According to r2SCAN+D4, KCN in Pnma has a cell volume of 467.3 Å³, a number of atoms in the cell of 12 and a volume per atom of 38.94 Å³.

At the WC level, hexagonal GeO<sub>2</sub> shows a unit cell volume of 119.9 Å³ and a number of atoms in the cell of 9.

According to GGA-PBEsol, Sr<sub>3</sub>PbTe<sub>4</sub> in No. 123 has a unit cell volume (Z = 1) of 283.6 Å³.

According to r²SCAN, TaSiN<sub>3</sub> in No. 9 has a volume of the unit cell of 940.0 Å³ and a number of atoms in the cell of 80.